First-principles data

| crystal | symmetry | case | theory | remark | result |
|---|---|---|---|---|---|
| MgMnRu2 | R-3m | - | PET-OMat-S (machine-learned potential) | - | atomic volume 13.8 Å³/atom |
| Ti$_3$Cr$_2$La$_2$Ba$_3$O$_{15}$ | Cmmm, no. 65 | - | r2SCAN+U | has imaginary modes | minimum phonon frequency (negative if imaginary) -146 cm^-1; phonon cutoff frequency 780 cm^-1 |
| W(110)/KBr(110) (rock salt type) | - | - | r2SCAN+rVV10 | - | interfacial separation 2.51 Å |
| Ni$_4$LiO$_5$ | I4/m, no. 87 | - | r2SCAN+U | - | calculated VBM–CBM gap 0.00 eV |
| SnGe$_3$ | R3m, no. 160 | - | WC | - | density of states N(E) averaged over approximately E$_F$ ± 0.4 eV 0.093 states/eV per atom |
| Zn$_8$Au$_6$Mg | R-3, no. 148 | - | DFT-r2SCAN | - | wavelength of the dip in reflectivity 500 nm; reflectivity at the dip 58 % |
| Pd$_2$NiTe$_2$ | Ibam, no. 72 | - | anisotropic Eliashberg theory in r2SCAN | - | anisotropic Eliashberg T$_c$ (r2SCAN) 0.2 K |
| In2Si2O7 | Fd-3m | +2% biaxial strain in the (001) plane | GLLB-SC | doubtful | directionally averaged hole effective mass (harmonic mean) 1.759 m_e |